Simulation summary

crystal & space group & method & theoretical onset above band gap [eV] & onset of direct absorption at 10 per μm [eV] & direct absorption at 589 nm [per μm] & efficiency of an ideal solar cell 0.5 μm thick by direct absorption [%] \\
\hline
trigonal Br$_6$InNaZr & P$\bar{3}$1c & r2SCAN+rVV10 shifted to the HSE06 gap & 0.35 & 2.72 & 0.00 & 10.7 \\